Calculated properties

When EuMn₂P₂ [P3̄m1] is calculated with DFT (r2SCAN), the 450 nm reflectance is 36 %, the 550 nm reflectance is 33 %, the 633 nm reflectance is 34 % and the 650 nm reflectance is 35 %. When BiMnOsO₆ [P4₂nm] is calculated with r²SCAN+U, the magnetization M is 0.11 μB per atom.